DFT results

compound, symmetry, theory, E_VBM − E_VBM(opposite spin) [eV], energy of the other spin channel's band edge above the conduction band minimum [eV]
Rb₂NbCl₆, Fm3̄m, r2SCAN+rVV10, 2.44, 0.46